Tl2HgSnI4 (C2/m) was studied in r2SCAN+rVV10, where its unit cell volume equals 603.7 Å³ and its number of formula units Z equals 2.

tetragonal LaSc2In3 (P4/mmm) was studied in PBEsol, where its cell volume equals 144.6 Å³ and its number of formula units Z equals 1.

hexagonal Ta4GaAlC2 (P-6m2) was studied in PET-OMAD-S (machine-learned potential), where its conventional cell volume equals 112.6 Å³ and its number of formula units Z equals 1.

Within LDA, orthorhombic TiNiGe (Pnma) is found to have a conventional cell volume of 157.3 Å³ and a number of atoms in the cell of 12.

Within mBEEF, AuCu2VSe4 (P-42m) is found to have a unit cell volume (Z = 1) of 185.6 Å³.

Within PBEsol, trigonal lithium rubidium molybdate (RbLiMoO4) (P31c) is found to have a unit-cell volume (Z = 2) of 250.7 Å³ and a volume per atom of 17.91 Å³.

TiPtSi (F-43m) was studied in SevenNet-0 (machine-learned potential), where its volume of the conventional unit cell equals 205.8 Å³ and its number of formula units Z equals 4.

SnV2O7 (P21) was studied in r²SCAN, where its cell volume V (Z = 2) equals 325.8 Å³.

trigonal TaTi3N4 (P-3m1) was studied in PBE, where its cell volume V equals 81.36 Å³, its number of formula units Z equals 1 and its volume per atom equals 10.17 Å³.

Li4Ni2(HPO4)3(PO4) (P1) was studied in r2SCAN+U, where its volume of the conventional unit cell (29 atoms) equals 284.8 Å³ and its volume per atom equals 9.820 Å³.

Within LDA, AgPd (I41/amd) is found to have a unit-cell volume of 120.4 Å³ and a number of formula units Z of 4.

PtZn2Ga (P63/mmc) was studied in PBEsol, where its conventional cell volume (8 atoms) equals 123.4 Å³.